{"formula": "ScZrNi4Al2", "sg": "P-6m2", "xc": "PET-OMat-S (machine-learned potential)", "lowest optical phonon at the zone centre (negative if imaginary) [cm⁻¹]": 116.0}
{"formula": "Cd₄Te₃S", "sg": "#31", "case": "antisite tellurium on the cadmium sublattice (TeCd), crystallographic site 2a located at 0, 0.83, 0.46", "xc": "r2SCAN+rVV10 with HSE06 band edges", "transition level above valence band (-1/-2) [eV]": 1.47, "transition level below conduction band (-1/-2) [eV]": 0.17}
{"formula": "a-Al₂O₃-SiO₂ (molar ratio 36.1:63.9)", "xc": "r²SCAN", "remark": "a learned potential made the glass", "static dielectric constant": 6.163}
{"formula": "Al₈Au", "sg": "#139", "xc": "HSE", "remark": "doubtful: it includes the strain energy of another functional's geometry", "formation energy [eV per atom]": -0.07}
{"formula": "Y₂BaCl₈", "sg": "#15", "xc": "r2SCAN+rVV10", "computed least direct gap [eV]": 5.09}
{"formula": "cobalt phosphoselenide", "sg": "#61", "case": "selenium-site iodine (ISe), in the growth limit that most favours this defect", "xc": "r2SCAN with HSE06 band edges", "remark": "further charges may be stable", "formation energy with Fermi level in mid gap [eV]": 2.57}
{"formula": "Zr3Ni3Sb4", "sg": "I-43d", "xc": "r²SCAN", "vibrational free energy (50 K) [meV/atom]": 29, "vibrational free energy (100 K) [meV/atom]": 25, "vibrational free energy (200 K) [meV/atom]": 6, "vibrational free energy (298 K) [meV/atom]": -24, "vibrational free energy (600 K) [meV/atom]": -161, "vibrational free energy (1000 K) [meV/atom]": -401}
{"formula": "CdZnMg₄Se₆", "sg": "#5", "xc": "MACE-MPA-0 (machine-learned potential)", "bulk modulus [GPa]": 62}